Calculations on SnGe11 (C222) (-1.5% biaxial strain in the (010) plane) with DFT-r2SCAN yield a longest Ge–X distance (X = first-shell neighbor) of 2.584 Å and a lattice strain perpendicular to the (010) planes of 1.063 %.